CaMgPtSn in #38 | r²SCAN | density of states at the Fermi level 0.35 per eV per atom
Pd12Cu6In in #148 | r²SCAN | density of states at the Fermi level 0.63 per eV per atom
CaMg2Rh2 in #127 | r²SCAN | density of states at the Fermi level 0.27 per eV per atom
Rh2PtGa3 in #164 | r²SCAN | density of states at the Fermi level 0.70 per eV per atom
YPd2GaSi in #129 | r²SCAN | density of states at the Fermi level 0.51 per eV per atom
Ag6AuIn in #123 | r²SCAN | density of states at the Fermi level 0.26 per eV per atom
Y2Ni15Ru2 in #166 | r²SCAN | density of states at the Fermi level 0.97 per eV per atom
Mo2Rh in #139 | r²SCAN | density of states at the Fermi level 0.42 per eV per atom